At the r2SCAN+rVV10 level, C30H28N2O4S4 (space group P-1) shows an E_above_hull of 177 meV atom⁻¹, an atomisation energy per atom of 4.99 eV atom⁻¹ and a D_calc of 1.52 g/cm3.